Simulation summary

Compound  Symmetry  Functional  Remark  Result
cesium silver arsenide Cs5AgAs2  R-3m  HSE06 hybrid DFT  -  computed bandgap 1.51 eV
Zr3Ni4Ge4  Immm  HSE06 + spin-orbit coupling  -  σaa/τ at zero doping and T = 300 K 160 ×10¹⁸ per Ω m s; σaa/τ at zero doping and T = 600 K 170 ×10¹⁸ per Ω m s; σaa/τ at zero doping and T = 900 K 180 ×10¹⁸ per Ω m s; b-axis electrical conductivity per relaxation time σ/τ of the undoped material at 300 K 97 ×10¹⁸ per Ω m s; b-axis electrical conductivity per relaxation time σ/τ of the undoped material at 600 K 110 ×10¹⁸ per Ω m s; b-axis electrical conductivity per relaxation time σ/τ of the undoped material at 900 K 130 ×10¹⁸ per Ω m s
Cs2AgHCl6  P42/mnm  r2SCAN+rVV10  -  effective mass of holes in the a–b plane 1.4 m₀
yttrium silver indium sulfide Y3Ag4InS8  R-3m  r2SCAN+rVV10  -  dE_g/dP -6.2 meV/GPa; computed change in band gap per unit volumetric strain 0.45 eV; B 73.8 GPa
copper zirconium telluride Cu2ZrTe3  C2/m  HSE06 + spin-orbit coupling  -  σ/τ (undoped, 300 K) 0.049 ×10¹⁸ per Ω m s; σ/τ (undoped, 600 K) 0.75 ×10¹⁸ per Ω m s; σ/τ (undoped, 900 K) 2.3 ×10¹⁸ per Ω m s
K3AcBi2S6  C2/m  r2SCAN+rVV10  without LO-TO splitting  highest Γ-point phonon frequency 257 1/cm
Sr-Pd-Ga compound SrPd2Ga3  Cmcm  r2SCAN meta-GGA  -  stiffness coefficient c11 103 GPa; stiffness coefficient c12 71.9 GPa; stiffness coefficient c13 50.9 GPa; stiffness coefficient c22 134 GPa; stiffness coefficient c23 72.3 GPa; stiffness coefficient c33 156 GPa
potassium palladium platinum arsenide K4PdPtAs2  C2/m  r2SCAN+rVV10  -  μ_0M_s 0.056 T; DOS spin polarization at EF -41 %
Lu-Ir-Ga compound Lu3Ir3Ga8  Immm  r2SCAN meta-GGA  -  density of states at the Fermi energy 0.41 per eV per atom
Ca3SnO (100)/YN (100) junction  -  r2SCAN+rVV10  -  work per unit area to separate the interface into two free surfaces 1.14 J m-2; shortest interatomic distance across the interface 2.27 Å; potential step due to the interface dipole -0.295 eV
Be5O4Te  C2221  r2SCAN meta-GGA  -  computed bandgap 0.00 eV
barium calcium phosphide BaCa2P2  P-3m1  r2SCAN+rVV10  -  mean atomic volume 30.5 Å³/atom